At the r2SCAN with HSE06 band edges level, a Mn_{i} center in anatase TiO2 in I41/amd, #141 (in the growth that favours it most) (remark: further charges may be stable) shows a formation energy for E_F in the middle of the band gap of -3.69 eV.
According to r2SCAN+rVV10 with HSE06 band edges, a Nb_{Cu} center in sulvanite NbCu3Te4 (in the growth that favours it most) has a formation energy for E_F in the middle of the band gap of 1.89 eV.
At the r2SCAN with HSE06 band edges level, a S_{O} center in cerussite (PbCO3) in Pnma, #62 (site 4c at 0.1 0.25 0.59, in the growth that favours it most) (remark: further charges may be stable) shows a formation energy for E_F in the middle of the band gap of 0.82 eV.
According to r2SCAN with HSE06 band edges, a Ni_{Mg} center in tetragonal MgAg2SiS4 in I-4, #82 (in the growth that favours it most) (remark: further charges may be stable) has a formation energy for E_F in the middle of the band gap of 0.23 eV.
At the r2SCAN with HSE06 band edges level, a Va_{Tb} center in tetragonal Ti2Tb2O5S2 in I4/mmm, #139 (in the growth that favours it most) (remark: further charges may be stable) shows a formation energy for E_F in the middle of the band gap of 2.54 eV.
At the r2SCAN with HSE06 band edges level, a Va_{O} center in rhombohedral barium tungsten oxide (Ba3W2O9) in R-3m, #166 (site 18h at 0.16 0.84 0.56, in the growth that favours it most) (remark: further charges may be stable; By its imaginary polar vibration the perfect crystal would distort at 0 K, and these numbers are for the undistorted form) shows a formation energy for E_F in the middle of the band gap of -1.22 eV.
At the r2SCAN with HSE06 band edges level, a Va_{O} center in orthorhombic barium titanium oxide (BaTi2O5) in Pnma, #62 (site 4c at 0.27 0.25 0.72, in the growth that favours it most) (remark: further charges may be stable) shows a formation energy for E_F in the middle of the band gap of -1.31 eV.
According to r2SCAN with HSE06 band edges, a Mg_{Li} center in triclinic lithium tungsten oxide (Li2W2O7) in P-1, #2 (site 2i at 0.14 0.5 0.77, in the growth that favours it most) (remark: further charges may be stable) has a formation energy for E_F in the middle of the band gap of -0.30 eV.